compound  symmetry  case  measured  method  remark  result
chalcopyrite cadmium germanium diphosphide  #122  cadmium-site vanadium, 25% V substitution  undoped CdGeP2 (chalcopyrite, I-42d): band gap 1.72 eV  HSE06  doubtful  theoretical widest gap near the Fermi level 0.979 eV
ordered Cd₀.₅Zn₀.₅GeP₂  #82  (100) face, top layer 2 P, then CdZnGe₂  -  r²SCAN  -  filled surface states above valence top 0.11 eV; tensile surface stress averaged over directions 1.2 N/m
Sr2Cu3O5  Immm  -1.5% biaxial strain in the (001) plane  -  PBEsol  -  density of states within about 0.2 eV of the Fermi level 0.480 states/eV per atom; mean in-plane stress, positive in tension -3.162 GPa
Hg2IBr  I4mm  -  -  r²SCAN+rVV10  -  electron mass (in the ab plane) 0.82 m_e; electron mass (along c) 0.12 m_e